Calculated properties

* trigonal CaZn2P2 (P-3m1), temperature: 600, bands: hse06, doping: 19: Boltzmann transport with scattering in proportion to the density of states (r2SCAN's bands fitted to HSE06's, with spin-orbit coupling) Seebeck coefficient with 10¹⁹ electrons per cm³ at 600 K, with scattering in proportion to the density of states -359 μV/K, Seebeck coefficient with 10¹⁹ holes per cm³ at 600 K, with scattering in proportion to the density of states 273 μV/K